Simulation summary

1. Ba1 O2 Pd1 (Cmcm, #63), 300 K: r²SCAN κL along a in a single 100 nm grain 2.7 W/m-K, intragrain lattice thermal conductivity along b for a grain size of 100 nm 3.2 W/m-K, grain-interior phonon thermal conductivity parallel to c at 100 nm grain size 8.7 W/m-K
2. N4 Ta1 W3 (Cmm2, #35): r²SCAN density of states N(E) averaged over approximately EF ± 0.2 eV 0.439 states/eV per atom